r2SCAN meta-GGA gives thorium selenite (C2/c) a total spin moment per formula unit of 0.00 μB. r2SCAN+U predicts that Cr2NbO9Sr3 (P-3m1) has a total spin moment per formula unit of 0.00 μB. r2SCAN meta-GGA predicts that Ag3Mg (Pmmn) has a total spin moment per formula unit of 0.00 μB. r2SCAN+rVV10 gives AsReSe (Pmn2_1) a total spin moment per formula unit of 0.00 μB. r2SCAN meta-GGA gives B4Fe8Ho3Mn3 (P6/mmm) (remark: 4f moments left out) a total spin moment per formula unit of 24.44 μB. r2SCAN meta-GGA gives AlMnPb (Pnma) (remark: another spin order may be lower) a total spin moment per formula unit of 3.44 μB. r2SCAN+U gives Ce2Mo3O10 (I4/mmm) a total spin moment per formula unit of 0.00 μB. r2SCAN meta-GGA gives CaNi4Si (Cmmm) a total spin moment per formula unit of 0.00 μB. r2SCAN+rVV10 gives scandium bromide (R-3c) a total spin moment per formula unit of 0.00 μB. vdW-DF2 predicts that CrPt4 (I4/m) (remark: another spin order may be lower) has a total spin moment per formula unit of 2.74 μB. DFT (PBEsol) gives Co3Fe2Pt3 (P-4m2) (remark: another spin order may be lower) a total spin moment per formula unit of 11.84 μB. r2SCAN+rVV10 gives S2Se6Sn3V (P3m1) (remark: another spin order may be lower) a total spin moment per formula unit of 1.01 μB. r2SCAN+U+rVV10 gives LaNi2O6Sb (P-1) a total spin moment per formula unit of 0.00 μB. r2SCAN meta-GGA predicts that Pt2Al (Pnma) has a total spin moment per formula unit of 0.00 μB. r2SCAN meta-GGA gives Li3NpS4 (C2/c) (remark: another spin order may be lower) a total spin moment per formula unit of 2.0 μB. WC predicts that MnTiF6 (R-3) (remark: other calculations of this phase find no net moment) has a total spin moment per formula unit of 5.00 μB. DFT (PBEsol) gives CrCu3Pt4 (I4/mmm) a total spin moment per formula unit of 2.62 μB. r2SCAN meta-GGA predicts that Nb2Ti (P-3m1) (remark: the magnetic order is undecided) has a total spin moment per formula unit of 0.00 μB. BEEF-vdW gives AgGdMg (P-62m) (remark: not the ground state) a total spin moment per formula unit of 7.41 μB. BEEF-vdW predicts that CdCrPt2 (P4/mmm) has a total spin moment per formula unit of 0.00 μB. r2SCAN meta-GGA gives OsRuV2 (Fm-3m) a total spin moment per formula unit of 1.55 μB. r2SCAN meta-GGA gives Ti5MoSi4 (P4/m) a total spin moment per formula unit of 0.00 μB. r2SCAN meta-GGA predicts that (SeCl3)(SO3Cl) (P-3) has a total spin moment per formula unit of 0.00 μB. r2SCAN+rVV10 predicts that CaGeTe2 (R-3m) has a total spin moment per formula unit of 0.00 μB.